Q: What does r2SCAN+rVV10 give for Sr4OCl6 [P63mc]?
A: The 11 component of the elastic stiffness tensor in Voigt notation is 68.9 GPa, the 12 component of the elastic stiffness tensor in Voigt notation is 34.1 GPa, the 13 component of the elastic stiffness tensor in Voigt notation is 27.5 GPa, the 33 component of the elastic stiffness tensor in Voigt notation is 60.5 GPa and the 44 component of the elastic stiffness tensor in Voigt notation is 15.5 GPa.

Q: What does DFT (r2SCAN) give for β-K2SO4-type rubidium molybdate?
A: The ⟨V_Bader⟩(Rb) is 26.6 Å³, the ⟨V_Bader⟩(Mo) is 11.2 Å³ and the ⟨V_Bader⟩(O) is 19.6 Å³.

Q: What does hybrid DFT (HSE06) give for scandium vanadate(112) [No. 63] (O-terminated, with O, O and VO beneath, from the bulk band edges)?
A: The conduction band minimum below the vacuum level is 4.3 eV.

Task: estimate the DFT (r2SCAN) result for MnSr2Ge2OS6 [No. 113].
Answer: ⟨V_Bader⟩(Sr) 19.1 Å³, ⟨V_Bader⟩(Mn) 13.6 Å³, ⟨V_Bader⟩(Ge) 12.2 Å³, ⟨V_Bader⟩(O) 15.8 Å³ and ⟨V_Bader⟩(S) 31.6 Å³

Q: What does r2SCAN+rVV10 give for ScAuSrTe3 [No. 11]?
A: The 11 component of the elastic stiffness tensor in Voigt notation is 52.1 GPa, the 12 component of the elastic stiffness tensor in Voigt notation is 23.6 GPa, the 13 component of the elastic stiffness tensor in Voigt notation is 38.3 GPa, the 22 component of the elastic stiffness tensor in Voigt notation is 90.1 GPa, the 23 component of the elastic stiffness tensor in Voigt notation is 32.7 GPa and the 33 component of the elastic stiffness tensor in Voigt notation is 59.5 GPa.

Q: What does DFT (PBEsol) give for In2NiIr2Ti3Mg [No. 38]?
A: The electronic DOS in a window of about ±0.2 eV centered on the Fermi energy is 0.529 states/eV per atom, the GH is 60.83 GPa, the Hill Young's modulus EH is 161.1 GPa, the ν_VRH is 0.324, the longitudinal acoustic velocity (polycrystalline average) is 4.906 km/s and the polycrystalline transverse sound velocity is 2.504 km/s.

Task: estimate the r2SCAN with HSE06 band edges result for a TaCr2 contact on GaAs(100) (remark: this method failed its lab check).
Answer: electron Schottky barrier 0.60 eV and hole Schottky barrier 0.62 eV

Task: estimate the hybrid DFT (HSE06) result for CuSbSe3 [Cmc21].
Answer: calculated electronic band gap 0.0 eV

Q: What does DFT (r2SCAN) give for Mg3Cd2S3Se2 [No. 160]?
A: The lowest zone-center optical phonon frequency (negative if imaginary) is 27.42 cm⁻¹.

Q: What does r2SCAN+rVV10 give for Bi2Sc2Ba2S(001) [No. 139] (Ba-terminated, with Bi beneath)?
A: The outward relaxation of surface Ba atoms relative to the slab center is 0.00 Å.

Task: estimate the DFT (r2SCAN) result for BaIrGe3 [I4mm].
Answer: 450 nm reflectance 42 %, 550 nm reflectance 48 %, 633 nm reflectance 57 % and 650 nm reflectance 59 %

Task: estimate the DFT (r2SCAN) result for Y2Co2Cu [Immm].
Answer: magnetization M 0.0 μB per atom

Q: What does DFT (r2SCAN) give for HgRb2CsF5 [No. 140]?
A: The shortest Hg–F distance is 2.16 Å, the shortest Rb–F distance is 2.71 Å and the shortest Cs–F distance is 3.24 Å.

Q: What does rVV10 give for CoFe6 [No. 166]?
A: The mL (most magnetic element) is 0.049 μ_B, the ν_VRH is 0.293, the longitudinal acoustic velocity (polycrystalline average) is 6.135 km/s, the polycrystalline transverse sound velocity is 3.322 km/s and the Debye characteristic temperature from elastic data is 487.6 K.

Q: What does DFT (r2SCAN) give for Cu9ZrSc2 [No. 166]?
A: The 450 nm reflectance is 46 %, the 550 nm reflectance is 58 %, the 633 nm reflectance is 61 % and the 650 nm reflectance is 62 %.

Task: estimate the DFT (r2SCAN) result for Mn3Li2O7 [No. 2].
Answer: bulk modulus B 100 GPa